Simulation summary

| Crystal | Symmetry | Method | Remark | Result |
|---|---|---|---|---|
| chalcopyrite BeSnN₂ | - | r2SCAN | signs depend on the cell's orientation | purely electronic Pockels coefficient r41 -0.15 pm/V; purely electronic Pockels coefficient r63 -0.15 pm/V |
| beta-Li₃PO₄ | Pmn2₁, no. 31 | r2SCAN | signs depend on the cell's orientation | purely electronic Pockels coefficient r33 0.16 pm/V; purely electronic Pockels coefficient r13 0.04 pm/V; purely electronic Pockels coefficient r23 0.10 pm/V; purely electronic Pockels coefficient r51 0.04 pm/V; purely electronic Pockels coefficient r42 0.10 pm/V |
| CaMgNiH4 | P213 | r2SCAN | signs depend on the cell's orientation | purely electronic Pockels coefficient r41 -1.94 pm/V |
| KLaSiS₄ | P2₁, no. 4 | r²SCAN and r²SCAN+rVV10 | signs depend on the cell's orientation | purely electronic Pockels coefficient r12 0.26 pm/V; purely electronic Pockels coefficient r32 0.23 pm/V; purely electronic Pockels coefficient r61 0.27 pm/V; purely electronic Pockels coefficient r52 -0.01 pm/V; purely electronic Pockels coefficient r22 -0.23 pm/V; purely electronic Pockels coefficient r43 0.19 pm/V |
| CaMg₂MoN₄ | Pmn2₁, no. 31 | r2SCAN | signs depend on the cell's orientation | purely electronic Pockels coefficient r13 -0.97 pm/V; purely electronic Pockels coefficient r51 -0.97 pm/V; purely electronic Pockels coefficient r33 0.72 pm/V; purely electronic Pockels coefficient r23 -0.63 pm/V; purely electronic Pockels coefficient r42 -0.60 pm/V |